Computed values

We ran r2SCAN on orthorhombic CuAu3Al intermetallic (space group #63) and found that its energy above the hull (EAH) is 0.0 meV atom⁻¹, its energy of cohesion is 3.78 eV atom⁻¹, its DOS(E_F) is 0.26 per eV per atom, its Sommerfeld parameter γ from the bare DOS at E_F is 3.10 mJ/(mol K²), its crystallographic density D_x is 14.48 g/cc and its DFT+SOC formation energy is -0.237 eV atom⁻¹. When monoclinic potassium barium zirconium arsenide (K5BaZrAs4) (space group #9) is calculated with r2SCAN+rVV10, the energy above the hull (EAH) is 23 meV atom⁻¹, the energy of cohesion is 3.10 eV atom⁻¹, the DOS(E_F) is 0.68 per eV per atom, the Sommerfeld parameter γ from the bare DOS at E_F is 17.6 mJ/(mol K²) and the crystallographic density D_x is 3.09 g/cc. When tetragonal InCrBr2F (space group #123) is calculated with r2SCAN+U+rVV10, the energy above the hull (EAH) is 26 meV atom⁻¹, the DOS(E_F) is 0.08 per eV per atom, the Sommerfeld parameter γ from the bare DOS at E_F is 1.00 mJ/(mol K²) and the crystallographic density D_x is 4.92 g/cc. When cubic Laves phase CaRh2 is calculated with r2SCAN, the energy above the hull (EAH) is 7 meV atom⁻¹, the energy of cohesion is 4.76 eV atom⁻¹, the DOS(E_F) is 1.13 per eV per atom, the Sommerfeld parameter γ from the bare DOS at E_F is 8.01 mJ/(mol K²) and the crystallographic density D_x is 7.74 g/cc. We ran r2SCAN on W2IrPt (space group Pmmm) and found that its energy above the hull (EAH) is 37 meV atom⁻¹, its energy of cohesion is 7.43 eV atom⁻¹, its DOS(E_F) is 0.56 per eV per atom, its Sommerfeld parameter γ from the bare DOS at E_F is 5.28 mJ/(mol K²), its crystallographic density D_x is 20.79 g/cc and its DFT+SOC formation energy is -0.233 eV atom⁻¹. We ran r2SCAN+rVV10 on hexagonal barium copper telluride (BaCu3Te3) (space group #176) and found that its energy above the hull (EAH) is 72 meV atom⁻¹, its energy of cohesion is 3.75 eV atom⁻¹, its DOS(E_F) is 0.50 per eV per atom, its Sommerfeld parameter γ from the bare DOS at E_F is 8.33 mJ/(mol K²), its crystallographic density D_x is 6.11 g/cc and its DFT+SOC formation energy is -0.582 eV atom⁻¹. When U4Re7Si6 (space group Im-3m) is calculated with r2SCAN, the energy above the hull (EAH) is 0.0 meV atom⁻¹, the energy of cohesion is 6.52 eV atom⁻¹, the DOS(E_F) is 0.51 per eV per atom, the Sommerfeld parameter γ from the bare DOS at E_F is 20.6 mJ/(mol K²), the crystallographic density D_x is 14.48 g/cc and the DFT+SOC formation energy is -0.526 eV atom⁻¹. We ran r2SCAN on TaFeRuZn (space group F-43m) and found that its energy above the hull (EAH) is 131 meV atom⁻¹, its energy of cohesion is 5.24 eV atom⁻¹, its DOS(E_F) is 0.33 per eV per atom, its Sommerfeld parameter γ from the bare DOS at E_F is 3.08 mJ/(mol K²), its crystallographic density D_x is 11.94 g/cc and its DFT+SOC formation energy is -0.146 eV atom⁻¹. When Co2Ni (space group C2/m) is calculated with r2SCAN, the energy above the hull (EAH) is 23 meV atom⁻¹, the energy of cohesion is 4.70 eV atom⁻¹, the DOS(E_F) is 0.93 per eV per atom, the Sommerfeld parameter γ from the bare DOS at E_F is 6.57 mJ/(mol K²) and the crystallographic density D_x is 9.18 g/cc. We ran r2SCAN on orthorhombic scandium palladium tin oxide (Sc4PdSnO) (space group #63) and found that its energy above the hull (EAH) is 109 meV atom⁻¹, its energy of cohesion is 5.14 eV atom⁻¹, its DOS(E_F) is 0.45 per eV per atom, its Sommerfeld parameter γ from the bare DOS at E_F is 7.49 mJ/(mol K²), its crystallographic density D_x is 5.22 g/cc and its DFT+SOC formation energy is -1.378 eV atom⁻¹. We ran r2SCAN on rhombohedral scandium cobalt boride (ScCo12B6) (space group #166) and found that its energy above the hull (EAH) is 66 meV atom⁻¹, its energy of cohesion is 5.36 eV atom⁻¹, its DOS(E_F) is 0.68 per eV per atom, its Sommerfeld parameter γ from the bare DOS at E_F is 30.6 mJ/(mol K²) and its crystallographic density D_x is 7.45 g/cc. When tetragonal CrFe2Pd9 intermetallic (space group #123) is calculated with r2SCAN, the energy above the hull (EAH) is 16 meV atom⁻¹, the energy of cohesion is 4.29 eV atom⁻¹, the DOS(E_F) is 0.78 per eV per atom, the Sommerfeld parameter γ from the bare DOS at E_F is 22.2 mJ/(mol K²) and the crystallographic density D_x is 10.68 g/cc. We ran r2SCAN+rVV10 on rhombohedral thorium technetium iodide (ThTcI) (space group #166) and found that its energy above the hull (EAH) is 0.0 meV atom⁻¹, its energy of cohesion is 5.58 eV atom⁻¹, its DOS(E_F) is 0.63 per eV per atom, its Sommerfeld parameter γ from the bare DOS at E_F is 4.41 mJ/(mol K²), its crystallographic density D_x is 8.32 g/cc and its DFT+SOC formation energy is -0.754 eV atom⁻¹. We ran r2SCAN on orthorhombic PdCu5Al2 intermetallic (space group #55) and found that its energy above the hull (EAH) is 41 meV atom⁻¹, its energy of cohesion is 4.14 eV atom⁻¹, its DOS(E_F) is 0.33 per eV per atom, its Sommerfeld parameter γ from the bare DOS at E_F is 6.24 mJ/(mol K²) and its crystallographic density D_x is 7.93 g/cc. We ran r2SCAN+rVV10 on orthorhombic barium chromium telluride (BaCrTe3) (space group #57) and found that its energy above the hull (EAH) is 66 meV atom⁻¹, its energy of cohesion is 3.71 eV atom⁻¹, its DOS(E_F) is 0.19 per eV per atom, its Sommerfeld parameter γ from the bare DOS at E_F is 2.25 mJ/(mol K²), its crystallographic density D_x is 6.20 g/cc and its DFT+SOC formation energy is -1.010 eV atom⁻¹. When hexagonal CePt5 intermetallic (space group #191) is calculated with r2SCAN, the energy above the hull (EAH) is 0.0 meV atom⁻¹, the energy of cohesion is 6.19 eV atom⁻¹, the DOS(E_F) is 0.97 per eV per atom, the Sommerfeld parameter γ from the bare DOS at E_F is 13.74 mJ/(mol K²), the crystallographic density D_x is 16.74 g/cc and the DFT+SOC formation energy is -0.769 eV atom⁻¹. When CePt5 (P6/mmm) is measured, the Sommerfeld coefficient is 49.98 mJ/(mol K²) (approximate, low-temperature value, magnetically ordered state, specific heat). When Pd2TeSe3 (space group C2/m) is calculated with r2SCAN+rVV10, the energy above the hull (EAH) is 8 meV atom⁻¹, the energy of cohesion is 3.57 eV atom⁻¹, the DOS(E_F) is 0.40 per eV per atom, the Sommerfeld parameter γ from the bare DOS at E_F is 5.64 mJ/(mol K²), the crystallographic density D_x is 7.61 g/cc and the DFT+SOC formation energy is -0.321 eV atom⁻¹. When tetragonal Ca2PtZn7 intermetallic (space group #115) is calculated with r2SCAN, the energy above the hull (EAH) is 63 meV atom⁻¹, the energy of cohesion is 2.38 eV atom⁻¹, the DOS(E_F) is 0.42 per eV per atom, the Sommerfeld parameter γ from the bare DOS at E_F is 9.9 mJ/(mol K²), the crystallographic density D_x is 6.65 g/cc and the DFT+SOC formation energy is -0.361 eV atom⁻¹. When monoclinic La7Ir4Pd intermetallic (space group #8) is calculated with r2SCAN, the energy above the hull (EAH) is 29 meV atom⁻¹, the energy of cohesion is 5.75 eV atom⁻¹, the DOS(E_F) is 0.63 per eV per atom, the Sommerfeld parameter γ from the bare DOS at E_F is 17.8 mJ/(mol K²), the crystallographic density D_x is 9.02 g/cc and the DFT+SOC formation energy is -0.709 eV atom⁻¹. We ran r2SCAN on Ca2Pt2Zn (space group Immm) and found that its energy above the hull (EAH) is 0.0 meV atom⁻¹, its energy of cohesion is 4.35 eV atom⁻¹, its DOS(E_F) is 0.40 per eV per atom, its Sommerfeld parameter γ from the bare DOS at E_F is 4.70 mJ/(mol K²), its crystallographic density D_x is 8.53 g/cc and its DFT+SOC formation energy is -0.924 eV atom⁻¹. When orthorhombic CaPdAl intermetallic (space group #57) is calculated with r2SCAN, the energy above the hull (EAH) is 0.0 meV atom⁻¹, the energy of cohesion is 4.01 eV atom⁻¹, the DOS(E_F) is 0.37 per eV per atom, the Sommerfeld parameter γ from the bare DOS at E_F is 2.64 mJ/(mol K²) and the crystallographic density D_x is 4.61 g/cc. When orthorhombic CaCo2Ga intermetallic (space group #51) is calculated with r2SCAN, the energy above the hull (EAH) is 71 meV atom⁻¹, the energy of cohesion is 3.79 eV atom⁻¹, the DOS(E_F) is 0.47 per eV per atom, the Sommerfeld parameter γ from the bare DOS at E_F is 4.44 mJ/(mol K²) and the crystallographic density D_x is 5.56 g/cc. When orthorhombic ordered W0.25Mo0.75B (space group #38) is calculated with r2SCAN, the energy above the hull (EAH) is 12 meV atom⁻¹, the energy of cohesion is 6.68 eV atom⁻¹, the DOS(E_F) is 0.42 per eV per atom, the Sommerfeld parameter γ from the bare DOS at E_F is 1.96 mJ/(mol K²), the crystallographic density D_x is 10.37 g/cc and the DFT+SOC formation energy is -0.473 eV atom⁻¹. When tetragonal Au8Zn5Ga intermetallic (space group #82) is calculated with r2SCAN, the energy above the hull (EAH) is 87 meV atom⁻¹, the energy of cohesion is 2.80 eV atom⁻¹, the DOS(E_F) is 0.29 per eV per atom, the Sommerfeld parameter γ from the bare DOS at E_F is 9.5 mJ/(mol K²), the crystallographic density D_x is 13.69 g/cc and the DFT+SOC formation energy is -0.121 eV atom⁻¹. When MnFeRuAs (space group F-43m) is calculated with r2SCAN, the energy above the hull (EAH) is 233 meV atom⁻¹, the energy of cohesion is 4.32 eV atom⁻¹, the DOS(E_F) is 0.44 per eV per atom, the Sommerfeld parameter γ from the bare DOS at E_F is 4.16 mJ/(mol K²) and the crystallographic density D_x is 9.26 g/cc. When monoclinic manganese sulfide (Mn5S8) (space group #12) is calculated with r2SCAN, the energy above the hull (EAH) is 36 meV atom⁻¹, the energy of cohesion is 3.91 eV atom⁻¹, the DOS(E_F) is 0.36 per eV per atom, the Sommerfeld parameter γ from the bare DOS at E_F is 11.2 mJ/(mol K²) and the crystallographic density D_x is 3.70 g/cc. When orthorhombic zirconium indium carbide (Zr3InC) (space group #63) is calculated with r2SCAN, the energy above the hull (EAH) is 0.0 meV atom⁻¹, the energy of cohesion is 6.10 eV atom⁻¹, the DOS(E_F) is 0.61 per eV per atom, the Sommerfeld parameter γ from the bare DOS at E_F is 7.25 mJ/(mol K²) and the crystallographic density D_x is 6.94 g/cc. When tetragonal Pd2Al3 intermetallic (space group #139) is calculated with r2SCAN, the energy above the hull (EAH) is 82 meV atom⁻¹, the energy of cohesion is 4.52 eV atom⁻¹, the DOS(E_F) is 0.23 per eV per atom, the Sommerfeld parameter γ from the bare DOS at E_F is 2.70 mJ/(mol K²) and the crystallographic density D_x is 6.71 g/cc. In the lab, Pd2Al3 (P-3m1) shows a density of 6.132 g/cm³ (X-ray). We ran r2SCAN on PrNi2Ge2 (space group I4/mmm) and found that its energy above the hull (EAH) is 0.0 meV atom⁻¹, its DOS(E_F) is 0.68 per eV per atom, its Sommerfeld parameter γ from the bare DOS at E_F is 8.05 mJ/(mol K²) and its crystallographic density D_x is 7.93 g/cc. When Ti4Mn3Ir (space group Pmmm) is calculated with r2SCAN, the energy above the hull (EAH) is 14 meV atom⁻¹, the energy of cohesion is 4.84 eV atom⁻¹, the DOS(E_F) is 0.58 per eV per atom, the Sommerfeld parameter γ from the bare DOS at E_F is 10.96 mJ/(mol K²), the crystallographic density D_x is 8.29 g/cc and the DFT+SOC formation energy is -0.393 eV atom⁻¹. When orthorhombic cobalt nickel boride (CoNi2B) (space group #63) is calculated with r2SCAN, the energy above the hull (EAH) is 71 meV atom⁻¹, the energy of cohesion is 5.20 eV atom⁻¹, the DOS(E_F) is 0.68 per eV per atom, the Sommerfeld parameter γ from the bare DOS at E_F is 6.40 mJ/(mol K²) and the crystallographic density D_x is 8.40 g/cc. We ran r2SCAN on FeRh4PdGa2 (space group P4/mmm) and found that its energy above the hull (EAH) is 53 meV atom⁻¹, its energy of cohesion is 4.96 eV atom⁻¹, its DOS(E_F) is 0.40 per eV per atom, its Sommerfeld parameter γ from the bare DOS at E_F is 7.52 mJ/(mol K²) and its crystallographic density D_x is 10.74 g/cc.